Calculated properties

According to r²SCAN, Hf2ZrInN (space group No. 123) has a density of states at the Fermi level of 0.42 per eV per atom.
According to r2SCAN+rVV10, Li2PoBr6 (space group No. 162) has a m_e* of 1.10 m₀.
According to r²SCAN, Zr2CoPt3Si4 (space group No. 115) has a mean atomic volume of 15.5 A^3/atom.
At the r²SCAN level, Cu2ZnSnS2Se2 (space group Fmm2) shows a mean atomic volume of 21.4 A^3/atom.
At the r²SCAN level, NaBa2AgO4 (space group No. 123) (at 600 K) shows a phononic part of the thermal conductivity of 2.2 W/(m K), an isotopically pure lattice thermal conductivity of 2.2 W/(m K), a polycrystalline lattice thermal conductivity (100 nm grain size) of 1.9 W/(m K), a phonon thermal diffusivity D_ph of 0.94 mm²/s, a constant-volume heat capacity of 2.38 MJ/(m³ K) and a heat-capacity-weighted relative anharmonic linewidth (% of phonon frequency) of 6.1.
According to r²SCAN, Co4Ir (space group No. 87) has a Co 3d PDOS per atom integrated over occupied states of 7.7, a centroid of the occupied Co 3d PDOS (E_F = 0) of -2.97 eV, an Ir 5d PDOS per atom integrated over occupied states of 8.1 and a centroid of the occupied Ir 5d PDOS (E_F = 0) of -3.62 eV.
According to r²SCAN, VMnNi2 (space group No. 123) has a V magnetic moment of -1.60 Bohr magnetons, a Mn magnetic moment of 3.10 Bohr magnetons and a Ni magnetic moment of 0.32 Bohr magnetons.
At the r²SCAN level, Sr2Al3Si4 (space group No. 64) shows a density of states at the Fermi level of 0.34 per eV per atom.
According to r2SCAN+rVV10, C12H10CuN2O6 (space group No. 9) has a ∂E_g/∂p of 13.6 meV/GPa, a calculated band-gap deformation potential dE_g/d ln V of -0.27 eV, a calculated direct band gap deformation potential ∂E_g,dir/∂ln V of -0.32 eV and a bulk modulus of 20.1 GPa.
At the r²SCAN level, PdCd2Ga (space group No. 194) shows a hyperbolic bandwidth of 0.10 eV and an avg. Im ε_inter for λ from 800 to 2500 nm of 14.
According to r2SCAN with spin–orbit coupling, electrons in CuAu2InO6 (space group No. 15) (remark: The undoped crystal's own electrons and holes change the coefficient by 10 μV/K or more up to 10¹⁸ per cm³ at 600 K and up to 10²⁰ at 900 K, and the second set's often at heavier doping and lower temperature too. Those values hang on the gap, and on giving electrons and holes the same relaxation time. r2SCAN usually makes a gap too narrow. HSE06 gives these bands a gap of 1.81 eV) has an absolute Seebeck coefficient S(T = 900 K) at doping level N = 1e+18 cm⁻³ of -168 μV/K, an absolute Seebeck coefficient S(T = 900 K) at doping level N = 1e+19 cm⁻³ of -255 μV/K, an absolute Seebeck coefficient S(T = 900 K) at doping level N = 1e+20 cm⁻³ of -346 μV/K and an absolute Seebeck coefficient S(T = 900 K) at doping level N = 1e+21 cm⁻³ of -163 μV/K.
At the HSE06 level, Th3P4-type La3S4 shows a ΔE_f of -2.37 eV/atom. As measured, it has a formation enthalpy of -401 kcal/mol (298 K).